With r²SCAN, we obtain for a (101) slab of Sc-Ru-Ga compound Sc3RuGa2 (P4/mmm) (terminated by ScGa over ScRu) an electron work function of 3.43 eV.
Calculations on a 2D slab of TaNbCSe2 (P3m1) (3-layer-thick film) with MS-B86bl (remark: doubtful: the differences between the cells may be largely numerical noise or rounding) yield an electron work function of 4.91 eV.
With r²SCAN, we obtain for a (0001) slab of Y-Rh-Ir compound Y4RhIr2 (R-3m) (terminated by Y over Ir) an electron work function of 2.52 eV.
With HSE06, we obtain for a (010) slab of CaPtSi (calcium platinum silicide) (Pnma) (slab thickness = 6.5 Å) an electron work function of 3.37 eV.